| compound | symmetry | method | remark | result |
|---|---|---|---|---|
| BiLaMnO₆ | P312 | MS0 | not the ground state | net magnetic moment 3.00 μB/formula unit |
| BaGd₂O₃ | P3̄m1 | DFT-LDA | not the ground state | net moment per formula unit 13.62 μB |